Simulation summary

With r²SCAN, we obtain for GeAs in C2/m a mass per unit volume of 4.73 g/cc, an energy relative to the most stable decomposition products of -11 meV/atom and a cohesive energy of the solid of 3.43 eV atom⁻¹. Measurements on it find a density of 5.37 g/cm³ (SiAs type, directly measured density).

Calculations on a film of NiAl(110) on LaOF(101) with r2SCAN+rVV10 yield a closest atomic contact across the interface of 1.83 Å and an interface dipole barrier of 1.63 eV.

With r²SCAN, we obtain for Mg8RuGa2 in C2/m a stiffness coefficient c44 of 41.7 GPa, a stiffness coefficient c66 of 26.7 GPa, a stiffness coefficient c15 of -7.0 GPa and a stiffness coefficient c35 of 8.1 GPa.

Calculations on Pt2CuLi in Pmmm (on the lattice of Pt2CuZn) with LDA yield a mean density of states in a window of roughly ±0.2 eV centred on EF of 0.798 states/eV per atom and an average Fermi velocity of 3.696 10⁵ m/s.

With r²SCAN, we obtain for LiGaSiO4 in R3 a hole effective mass in the ab plane of 9.0 m_e and a mh* along c of 8.5 m_e.

Calculations on the (100) C15 HfCo2 surface (half a layer of Hf termination above 2 Co) with r²SCAN yield a vacuum work function of 3.82 eV.

Calculations on Rb2OsBr2Cl4 in Fmmm with r2SCAN+rVV10 shifted to the HSE06 gap yield a theoretical absorption onset relative to the band gap of 1.23 eV, an optical absorption edge at 10 μm⁻¹ (direct transitions only) of 2.71 eV, an absorption coefficient at 589 nm from direct transitions of 0.31 per μm and an ideal solar cell efficiency for a 0.5 μm thick absorber with direct absorption only of 6.5 %.

With r²SCAN, we obtain for NaMn(CN)3 in R-3 a bulk modulus divided by modulus of rigidity of 2.34, a longitudinal sound velocity vL of 4.95 km/s, a transverse elastic wave velocity vt of 2.58 km/s, a Debye sound velocity vD of 2.89 km/s, a TD of 353 K and an amorphous limit of the lattice thermal conductivity of 0.95 W m⁻¹ K⁻¹.

With r²SCAN, we obtain for Hf3GaCN in P-3m1 a shortest Hf–C bond length of 2.22 Å, a shortest Hf–N bond length of 2.27 Å and a shortest Hf–Ga bond length of 2.87 Å.

Calculations on a Ca substitutional on Zr (Ca(Zr)) in polar orthorhombic ZrO2 (Δμ at the growth limit of lowest defect ΔHf) with r2SCAN with HSE06 band edges (remark: further charges may be stable) yield a defect formation energy of the 0 charge state for EF at the valence band edge of 3.64 eV, a defect formation energy of the -1 charge state for EF at the valence band edge of 4.63 eV and a defect formation energy of the -2 charge state for EF at the valence band edge of 5.64 eV.

With r²SCAN, we obtain for Ba4Ga8PSe15 in P2 a theoretical largest gap near EF of 1.106 eV and a theoretical E_LUMO − E_HOMO of 0.446 eV.

With r²SCAN, we obtain for AgNi4S8 in F-43m a m(Ni) of 0.17 Bohr magnetons.